crystal, space group, functional, luminous transmittance T_lum for a 10 nm thin film [%], width of the energy range where the principal components of Re ε differ in sign [eV], average interband ε₂ between 800 and 2500 nm
Sc6AuSe3S2, C2/m, r²SCAN, 48, 0.00, 33